Calculated properties

Calculations on NaTl₂InF₆ [Fm-3m] with DFT-r2SCAN yield a total spin moment per formula unit of 0.00 μB. With optB86b-vdW, we obtain for Sb₄Se₃ [R-3m] a total magnetic moment of 0.00 μB per formula unit. Calculations on V8O15F [Pmm2] with r2SCAN+U yield a magnetic moment of 9.00 μB per formula unit. Calculations on CoCu [R-3m] with DFT-r2SCAN yield a total spin moment of 1.8 μB/formula unit. With DFT-r2SCAN, we obtain for Nb₂B [I4/mcm] a net moment of 0.00 μB/formula unit. Calculations on V₄Mn₂Al₃C₃ [C2/c] with DFT-r2SCAN yield a magnetic moment of 5.07 μB/formula unit. With DFT-r2SCAN, we obtain for PuRu2Si2 [I4/mmm] a total magnetic moment of 0.00 μB/formula unit. Calculations on LiNbO₂ [P6₃/mmc] with r2SCAN+rVV10 yield a magnetic moment of 0.00 μB/formula unit. Calculations on Mn₂BiCl [P-6m2] with r2SCAN+rVV10 yield a magnetic moment of 0.00 μB per formula unit. Calculations on Ti3O4F4 [Cmmm] with DFT-r2SCAN yield a magnetic moment per formula unit of 0.00 μB. Calculations on CsEuF3 [Pm-3m] with DFT-PBE yield a total spin moment per formula unit of 6.97 μB. Calculations on β-FeSO₄ with revTPSS (remark: in its own antiferromagnetic order) yield a magnetic moment of 0.00 μB/formula unit. Calculations on CoCuAs [P4/nmm] with DFT (LDA) yield a net magnetic moment per formula unit of 0.00 μB. Calculations on TlCoS₂ [R-3m] with r2SCAN+rVV10 yield a total magnetic moment per formula unit of 0.00 μB. Calculations on Rh5PtNi2 [Cm] with DFT-r2SCAN (remark: another spin order may be lower) yield a total spin moment per formula unit of 4.65 μB. With DFT-r2SCAN, we obtain for ScTi9N9 [P-1] a total magnetic moment of 0.00 μB per formula unit.